crystal	symmetry	theory	remark	result
ReGaSi	P4/nmm	PET-OMat-S (machine-learned potential)	-	unit cell volume 83.84 Å³; number of formula units Z 2
wurtzite CdTe	P6_3mc	PET-OMAD-S (machine-learned potential)	-	unit cell volume 137.1 Å³; number of atoms in the cell 4
KLuMn2O6	Cmmm	DFT-r2SCAN	-	unit cell volume (40 atoms) 416.8 Å³
BaLu2O4	Cmcm	PBE0	-	unit cell volume (Z = 4) 422.2 Å³
tetragonal TiCu2Sn	I4/mmm	DFT-PBEsol	-	unit cell volume 119.8 Å³; number of formula units Z 2
cubic Ho8Ir7Si	Pm-3m	DFT-r2SCAN	-	unit cell volume 314.9 Å³; number of atoms in the cell 16; volume per atom 19.68 Å³
trigonal BaScReO6	P312	DFT-r2SCAN	-	unit cell volume 139.0 Å³; number of atoms in the cell 9
orthorhombic Rb2AgTaS4	Fddd	DFT-HSE06	-	unit cell volume 1996 Å³; number of formula units Z 8
fct CoPt	-	EAM (force field)	-	unit cell volume 25.76 Å³; number of formula units Z 1; volume per atom 12.88 Å³
trigonal Al3SbAs2	P3m1	DFT-PBEsol	doubtful	unit cell volume 149.9 Å³; number of formula units Z 1
tetragonal NiPt6Sn	P4/mmm	DFT-r2SCAN	-	unit cell volume 123.3 Å³; number of atoms in the cell 8
NbV2Si6	C222	PET-OMAD-S (machine-learned potential)	-	unit cell volume 236.5 Å³; number of atoms in the cell 18